| Formula | Space group | Theory | Remark | ΔH_mix relative to BaYAgSSe2 (Cmcm) and BaYAgSTe2 (Cmcm) [meV per atom] |
|---|---|---|---|---|
| ordered BaYAgSTe1.5Se0.5 | #8 | HSE06 hybrid DFT | doubtful: it includes the strain energy of another functional's geometry | 3.956 |